Computed values

Nb₂VB₄ [No. 71] was studied in r²SCAN, where its cell volume per atom equals 9.9 Å3/atom.
Within r²SCAN shifted to the HSE06 gap, K2Th(BO3)2 [R-3m] is found to have a refractive index n (λ → ∞) of 1.67, an ε_∞ of 2.80, a real refractive index (589 nm) of 1.69, a birefringence Δn at long wavelengths of 0.061, a birefringence value (Δn) at λ = 589 nm of 0.065 and a V_d of 56.
Within r²SCAN+U+rVV10, TiH2Br3 [P63/mmc] is found to have an in-plane (ab) hole effective mass of 8.6 mₑ and an effective hole mass along the crystallographic c axis of 1.1 mₑ.
V₂Co₃ [No. 63] was studied in PET-OMat-S (machine-learned potential), where its lowest ω_opt(Γ) (< 0 if imaginary) equals 95.42 cm-1.
The neutral Al vacancy (V_Al) (site 2 of 2) in Sc₂GaAl₂N₅ [No. 44] (50-atom cell) was studied in r²SCAN, where its average outward breathing displacement of the defect's nearest neighbours equals 0.391 Å and its maximum change in position of a host atom equals 0.426 Å.
antifluorite Rb₂Se was studied in HSE06, where its computed bandgap equals 2.67 eV.
RbCu₂TaTe₄ [No. 40] was studied in r²SCAN + spin-orbit coupling (remark: The undoped crystal's own electrons and holes change the coefficient by 10 μV/K or more up to 10¹⁸ per cm³ at 900 K, and the second set's often at heavier doping and lower temperature too. Those values hang on the gap, and on giving electrons and holes the same relaxation time. r2SCAN usually makes a gap too narrow. HSE06 gives these bands a gap of 1.70 eV), where its undoped Seebeck coefficient at 900 K equals 368 uV/K.
Pb3MnBi2O9 [P-3m1] (on the lattice of Ba3MnBi2O9) was studied in HSE06, where its computed bandgap equals 0.00 eV.
LaBiO₂Se [No. 11] (-1.5% uniaxial strain along [001]) was studied in r²SCAN, where its lowest ω_opt(Γ) (< 0 if imaginary) equals 60.27 cm-1, its orientationally averaged electronic relative permittivity ε_r,∞ equals 6.493 and its static refractive index n(0) averaged over directions equals 2.548.
Within r²SCAN, BP₃N₆ [No. 14] is found to have an effective hole mass parallel to b of 1.7 mₑ, an effective mass of holes in the a direction of 2.2 mₑ and an out-of-plane hole effective mass (⊥ ab) of 28 mₑ.
N-type carriers in LiNbO₂ [No. 160] was studied in r²SCAN + spin-orbit coupling, where its Seebeck coefficient (1e+18 cm⁻³ doping, 900 K) equals -862 uV/K, its Seebeck coefficient (1e+19 cm⁻³ doping, 900 K) equals -663 uV/K, its Seebeck coefficient (1e+20 cm⁻³ doping, 900 K) equals -465 uV/K and its Seebeck coefficient (1e+21 cm⁻³ doping, 900 K) equals -268 uV/K.
Within LDA, CaAgRhH₆ [No. 216] (-0.75% uniaxial strain along [001]) is found to have a cell volume per atom of 8.8 Å3/atom.
Within Eliashberg theory (on r²SCAN's linear response, with PBEsol's spin-orbit correction), HfZnAl2 [P4/mmm] is found to have an electronic heat capacity coefficient calculated with r2SCAN, after any correction for spin-orbit interaction of 2.61 mJ/(mol K²), a r2SCAN superconducting critical temperature from the anisotropic Eliashberg equations with any spin–orbit coupling (SOC) correction applied of 0.0 K, an EPC constant λ of 0.19, a r2SCAN superconducting transition temperature from isotropic Eliashberg theory including any spin-orbit correction of 0.0 K, a product λ⟨ω²⟩ of EPC constant and mean square phonon frequency in r2SCAN, with any SOC correction of 130 meV² and a logarithmic average phonon frequency ω_log of 21.6 meV.
Within SCAN0, MgCdZnSe₃ [No. 186] (at 1.5 GPa) is found to have a strong optical absorption onset E_onset at 10 μm⁻¹ of 4.354 eV, a R(589 nm) of 15.19 %, a real refractive index (589 nm) of 2.277, an extinction coefficient k at 589 nm of 0.000, a real refractive index (193 nm) of 2.864 and an extinction coefficient k at 193 nm of 1.264.
AgCdInS3 [Cm] was studied in r²SCAN+rVV10, where its number of electrons in occupied 5p states per In atom equals 1.5, its number of electrons in occupied 3p states per S atom equals 4.9 and its occupied S 3p band centre relative to the VBM equals -3.10 eV.
CoSn(PO₄)₂ [No. 11] was studied in r²SCAN+U, where its bulk-to-shear modulus ratio equals 1.13, its longitudinal sound velocity v_L equals 5.07 km/s, its shear sound velocity equals 3.23 km/s, its average sound velocity equals 3.55 km/s, its θ_D equals 463 K and its theoretical minimum κ_L equals 1.2 W m⁻¹ K⁻¹.